Q: What does DFT (r2SCAN) give for the O 1s core level of orthorhombic LaTiO3 (Pnma) (reference: IrO2, in space group 136)?
A: The initial-state contribution to the core-level shift is -0.10 eV.

Q: What does DFT (r2SCAN) give for the La 3d core level of orthorhombic lanthanum indate (reference: fcc lanthanum, in space group 225)?
A: The initial-state contribution to the core-level shift is -3.28 eV.